Hf3C2N (space group P-3m1)
functional: DFT-r2SCAN
real permittivity ε′ at 633 nm: 0.88
imaginary part of the dielectric constant at a wavelength of 633 nm: 5.5

FeCo5Al4 (space group P4/mmm)
functional: DFT-r2SCAN
real permittivity ε′ at 633 nm: 3.6
imaginary part of the dielectric constant at a wavelength of 633 nm: 20